DFT results

Formula; Symmetry; Method; Result
La₃Ni₂S₆; I4/mmm; r2SCAN+rVV10+SOC; "volume of the unit cell 476.6 Å³; number of formula units Z 2; volume per atom 21.66 Å³"
Rh5Fe; P4/mmm; GGA-PBEsol; "volume of the unit cell 78.95 Å³; number of atoms in the cell 6; volume per atom 13.16 Å³"
Be2F3I; Cm; optB88-vdW+U; volume of the unit cell (Z = 2) 224.3 Å³
ThPd₈; I4/mmm; r²SCAN; "volume of the unit cell 296.3 Å³; number of atoms in the cell 18"